DFT results

As1 Cr1 Pd5 [P4/mmm] by r2SCAN -> energy above the convex hull 0.0 meV per atom, atomization energy per atom 4.14 eV per atom, electronic density of states at the Fermi level N(EF) 0.53 per eV per atom, band value of the electronic specific heat coefficient 8.68 mJ/(mol K²), theoretical density 10.04 g/cc
PtPb4 [P4/nbm] by r2SCAN -> energy above the convex hull 0.0 meV per atom, atomization energy per atom 3.56 eV per atom, electronic density of states at the Fermi level N(EF) 0.47 per eV per atom, band value of the electronic specific heat coefficient 5.50 mJ/(mol K²), theoretical density 12.33 g/cc, ΔHf (incl. SOC) -0.135 eV per atom
Ag8 Sn1 Zn2 [P2/m] by r2SCAN -> energy above the convex hull 76 meV per atom, atomization energy per atom 2.60 eV per atom, electronic density of states at the Fermi level N(EF) 0.27 per eV per atom, band value of the electronic specific heat coefficient 7.0 mJ/(mol K²), theoretical density 9.30 g/cc, ΔHf (incl. SOC) 0.056 eV per atom
Ca3 Ni4 Si4 [I-43m] by r2SCAN -> energy above the convex hull 8 meV per atom, atomization energy per atom 4.57 eV per atom, electronic density of states at the Fermi level N(EF) 0.60 per eV per atom, band value of the electronic specific heat coefficient 15.5 mJ/(mol K²), theoretical density 4.25 g/cc
Ba1 Nb1 S4 [C2/c] by r²SCAN+rVV10 -> energy above the convex hull 129 meV per atom, atomization energy per atom 4.94 eV per atom, electronic density of states at the Fermi level N(EF) 0.24 per eV per atom, band value of the electronic specific heat coefficient 3.36 mJ/(mol K²), theoretical density 3.94 g/cc
MgAg3Al2 [P4/mmm] by r2SCAN -> energy above the convex hull 56 meV per atom, atomization energy per atom 2.98 eV per atom, electronic density of states at the Fermi level N(EF) 0.23 per eV per atom, band value of the electronic specific heat coefficient 3.24 mJ/(mol K²), theoretical density 6.66 g/cc
C2 Cr4 Ge1 S1 [P-6m2] by r2SCAN -> energy above the convex hull 11 meV per atom, atomization energy per atom 4.74 eV per atom, electronic density of states at the Fermi level N(EF) 0.32 per eV per atom, band value of the electronic specific heat coefficient 6.00 mJ/(mol K²), theoretical density 5.91 g/cc
Pt5 Rh3 [Cmmm] by r2SCAN -> energy above the convex hull 9 meV per atom, atomization energy per atom 5.61 eV per atom, electronic density of states at the Fermi level N(EF) 1.56 per eV per atom, band value of the electronic specific heat coefficient 29.44 mJ/(mol K²), theoretical density 18.05 g/cc, ΔHf (incl. SOC) -0.029 eV per atom
HfMn4Ni15 [P4/mmm] by r2SCAN -> energy above the convex hull 19 meV per atom, atomization energy per atom 4.70 eV per atom, electronic density of states at the Fermi level N(EF) 0.41 per eV per atom, band value of the electronic specific heat coefficient 19.4 mJ/(mol K²), theoretical density 9.25 g/cc, ΔHf (incl. SOC) -0.244 eV per atom
Nb1 Zn2 [Fd-3m] by r2SCAN -> energy above the convex hull 0.0 meV per atom, atomization energy per atom 3.36 eV per atom, electronic density of states at the Fermi level N(EF) 0.38 per eV per atom, band value of the electronic specific heat coefficient 2.67 mJ/(mol K²), theoretical density 8.41 g/cc
C1 Pb1 Tm3 [Pm-3m] by r2SCAN (remark: 4f levels left out) -> energy above the convex hull 0.0 meV per atom, electronic density of states at the Fermi level N(EF) 0.43 per eV per atom, band value of the electronic specific heat coefficient 5.05 mJ/(mol K²), theoretical density 10.88 g/cc, ΔHf (incl. SOC) -0.739 eV per atom
Ba2 Ge5 Rh4 [Cmcm] by r2SCAN -> energy above the convex hull 38 meV per atom, atomization energy per atom 4.82 eV per atom, electronic density of states at the Fermi level N(EF) 0.23 per eV per atom, band value of the electronic specific heat coefficient 5.9 mJ/(mol K²), theoretical density 7.80 g/cc
Ag2 F5 Fr1 Rb1 [P4/mmm] by r2SCAN -> energy above the convex hull 4 meV per atom, electronic density of states at the Fermi level N(EF) 0.22 per eV per atom, band value of the electronic specific heat coefficient 4.59 mJ/(mol K²), theoretical density 6.09 g/cc, ΔHf (incl. SOC) -2.039 eV per atom
Al2 Te2 Zr5 [Cmce] by r2SCAN -> energy above the convex hull 0.0 meV per atom, atomization energy per atom 5.23 eV per atom, electronic density of states at the Fermi level N(EF) 0.42 per eV per atom, band value of the electronic specific heat coefficient 9.00 mJ/(mol K²), theoretical density 6.44 g/cc, ΔHf (incl. SOC) -0.758 eV per atom
FeCo6Ni5 [Immm] by r2SCAN -> energy above the convex hull 46 meV per atom, atomization energy per atom 4.70 eV per atom, electronic density of states at the Fermi level N(EF) 0.85 per eV per atom, band value of the electronic specific heat coefficient 24.0 mJ/(mol K²), theoretical density 9.04 g/cc
Bi2 Ca6 P1 S1 [P21/c] by r²SCAN+rVV10 -> energy above the convex hull 95 meV per atom, atomization energy per atom 3.82 eV per atom, electronic density of states at the Fermi level N(EF) 0.27 per eV per atom, band value of the electronic specific heat coefficient 6.5 mJ/(mol K²), theoretical density 3.97 g/cc, ΔHf (incl. SOC) -1.306 eV per atom
Al2 Ga7 Y3 [Cmmm] by r2SCAN -> energy above the convex hull 61 meV per atom, atomization energy per atom 3.81 eV per atom, electronic density of states at the Fermi level N(EF) 0.29 per eV per atom, band value of the electronic specific heat coefficient 8.0 mJ/(mol K²), theoretical density 5.71 g/cc
Hg3Ga2I2 [P2/m] by r²SCAN+rVV10 -> energy above the convex hull 115 meV per atom, atomization energy per atom 1.70 eV per atom, electronic density of states at the Fermi level N(EF) 0.21 per eV per atom, band value of the electronic specific heat coefficient 3.43 mJ/(mol K²), theoretical density 7.46 g/cc, ΔHf (incl. SOC) -0.097 eV per atom
Sc5Mg4Zn2 [Pbam] by r2SCAN -> energy above the convex hull 22 meV per atom, atomization energy per atom 2.87 eV per atom, electronic density of states at the Fermi level N(EF) 0.87 per eV per atom, band value of the electronic specific heat coefficient 22.4 mJ/(mol K²), theoretical density 3.16 g/cc
Lu1 Pb3 [Pm-3m] by r2SCAN -> energy above the convex hull 42 meV per atom, atomization energy per atom 3.42 eV per atom, electronic density of states at the Fermi level N(EF) 0.62 per eV per atom, band value of the electronic specific heat coefficient 5.88 mJ/(mol K²), theoretical density 11.77 g/cc, ΔHf (incl. SOC) -0.247 eV per atom
As3 S1 Sn4 [Amm2] by r2SCAN -> energy above the convex hull 64 meV per atom, atomization energy per atom 3.19 eV per atom, electronic density of states at the Fermi level N(EF) 0.37 per eV per atom, band value of the electronic specific heat coefficient 6.88 mJ/(mol K²), theoretical density 6.31 g/cc, ΔHf (incl. SOC) -0.110 eV per atom
Ge2 In1 Te3 [Immm] by r²SCAN+rVV10 -> energy above the convex hull 91 meV per atom, atomization energy per atom 3.18 eV per atom, electronic density of states at the Fermi level N(EF) 0.35 per eV per atom, band value of the electronic specific heat coefficient 4.92 mJ/(mol K²), theoretical density 6.51 g/cc, ΔHf (incl. SOC) -0.124 eV per atom
Ca5 Cu1 Zn4 [P4/mmm] by r2SCAN -> energy above the convex hull 48 meV per atom, atomization energy per atom 2.20 eV per atom, electronic density of states at the Fermi level N(EF) 0.66 per eV per atom, band value of the electronic specific heat coefficient 15.5 mJ/(mol K²), theoretical density 3.65 g/cc
Ga1 La1 Pd1 Pt1 [P-6m2] by r2SCAN -> energy above the convex hull 37 meV per atom, atomization energy per atom 5.13 eV per atom, electronic density of states at the Fermi level N(EF) 0.45 per eV per atom, band value of the electronic specific heat coefficient 4.20 mJ/(mol K²), theoretical density 10.26 g/cc, ΔHf (incl. SOC) -0.975 eV per atom
Au1 Ba1 Ca1 Te3 [Cmcm] by r²SCAN+rVV10 -> energy above the convex hull 92 meV per atom, atomization energy per atom 3.91 eV per atom, electronic density of states at the Fermi level N(EF) 0.53 per eV per atom, band value of the electronic specific heat coefficient 7.44 mJ/(mol K²), theoretical density 6.52 g/cc, ΔHf (incl. SOC) -1.284 eV per atom
Co7 La12 Sc1 [R-3] by r2SCAN -> energy above the convex hull 122 meV per atom, atomization energy per atom 4.18 eV per atom, electronic density of states at the Fermi level N(EF) 0.89 per eV per atom, band value of the electronic specific heat coefficient 42.0 mJ/(mol K²), theoretical density 6.31 g/cc
Cu3 Pd1 Y2 [Fmmm] by r2SCAN -> energy above the convex hull 46 meV per atom, atomization energy per atom 4.41 eV per atom, electronic density of states at the Fermi level N(EF) 0.65 per eV per atom, band value of the electronic specific heat coefficient 9.24 mJ/(mol K²), theoretical density 7.03 g/cc
TiNbGaAl [Pmmm] by r2SCAN -> energy above the convex hull 44 meV per atom, atomization energy per atom 4.83 eV per atom, electronic density of states at the Fermi level N(EF) 0.53 per eV per atom, band value of the electronic specific heat coefficient 4.96 mJ/(mol K²), theoretical density 6.16 g/cc
Rb5 Tl9 [P-62m] by r2SCAN -> energy above the convex hull 0.0 meV per atom, atomization energy per atom 1.78 eV per atom, electronic density of states at the Fermi level N(EF) 0.44 per eV per atom, band value of the electronic specific heat coefficient 14.4 mJ/(mol K²), theoretical density 6.73 g/cc, ΔHf (incl. SOC) -0.209 eV per atom
Ge1 Na4 Sn1 Zn2 [Amm2] by r2SCAN -> energy above the convex hull 16 meV per atom, atomization energy per atom 2.00 eV per atom, electronic density of states at the Fermi level N(EF) 0.07 per eV per atom, band value of the electronic specific heat coefficient 1.36 mJ/(mol K²), theoretical density 3.48 g/cc, ΔHf (incl. SOC) -0.204 eV per atom
Fe1 P6 Si1 [C2/m] by r2SCAN -> energy above the convex hull 53 meV per atom, atomization energy per atom 3.93 eV per atom, electronic density of states at the Fermi level N(EF) 0.02 per eV per atom, band value of the electronic specific heat coefficient 0.48 mJ/(mol K²), theoretical density 3.64 g/cc
Ge1 Mo1 Pt2 Si2 [Pmc21] by r2SCAN -> energy above the convex hull 5 meV per atom, atomization energy per atom 5.59 eV per atom, electronic density of states at the Fermi level N(EF) 0.20 per eV per atom, band value of the electronic specific heat coefficient 2.82 mJ/(mol K²), theoretical density 11.23 g/cc, ΔHf (incl. SOC) -0.533 eV per atom